orthorhombic SrSnO3 (Pnma), point defect O_i / r2SCAN with HSE06 band edges (remark: further charges may be stable) / transition level above valence band (+1/0): 0.98 eV / transition level below conduction band (+1/0): 2.55 eV / transition level above valence band (0/-2): 3.09 eV / transition level below conduction band (0/-2): 0.45 eV
Mg2(PO4)(OH) (Pnma) / r2SCAN / nearest neighbours (H–O): 0.97 Å / nearest neighbours (P–O): 1.51 Å / nearest neighbours (Mg–O): 1.92 Å
Ta3Mn (P4/mmm) / r2SCAN / shear modulus: 84.1 GPa / Young's modulus: 224 GPa / Poisson ratio: 0.33 / density: 15.4 g/cm³ / hydrostatic bulk modulus: 220 GPa / universal anisotropy index: 0.09
Ba6TeS5 (C2/m), 300 K / r2SCAN+rVV10 / frequency below which heat is carried in 100 nm grains (50%): 44 cm-1 / frequency below which heat is carried in 100 nm grains (90%): 95 cm-1
Au4Ga2Sn (R-3m) / r2SCAN / resistivity times mean free path along worst axis: 10.9 ×10⁻¹⁶ Ω m²
Ru2Ir2BeSi2 (Pnma) / r2SCAN / formation energy: -0.6 eV per atom
MgCdO2 (Cm) / r2SCAN / largest Pockels coefficient: 3.86 pm/V / largest n3r: 30.0 pm/V / largest n3r over the permittivity along the field: 3.86 pm/V
Sr2MnRh3As4 (P-4m2) / r2SCAN / resistivity times mean free path along worst axis: 62.9 ×10⁻¹⁶ Ω m²